DFT results

* K3Hg2Cl7 (space group I4/mmm): r2SCAN+rVV10 m_n* parallel to the (001) plane 0.34 m_e, m_e*[001] 2.0 m_e
* Nb2Ni3Ga (space group P6_3/mmc): r2SCAN meta-GGA unscreened Drude plasma frequency ħω_p 3.32 eV, minimum unscreened plasma energy over polarizations 3.16 eV, lowest bulk plasmon energy 18.92 eV, plasmonic quality factor −ε_1/ε_2 at 633 nm 0.06, solar absorptance α_s (opaque) 37 %, T_lum (film thickness 10 nm) 16 %
* Y2S2Se (space group C2/m): HSE06 hybrid DFT ΔE relative to the Immm configuration 24.79 meV/atom
* BaLaCuO3 (space group Cmcm): r2SCAN meta-GGA energy above the hull (EAH) 41 meV/atom, atomisation energy per atom 5.65 eV/atom, crystal density 5.65 g/cm3